{"compound": "InSbSe", "space_group": "Cm", "system": "temperature: 600 K", "method": "r2SCAN+rVV10", "phonon thermal conductivity [W/m-K]": 1.4, "kL (no isotope scattering) [W/m-K]": 1.4, "lattice thermal conductivity of a polycrystal with 100 nm grains [W/m-K]": 1.0, "phonon thermal diffusivity Dph [mm²/s]": 1.2, "ρc_v [MJ/(m³ K)]": 1.22, "anharmonic phonon linewidth as a percentage of phonon frequency (weighted by heat capacity)": 2.5}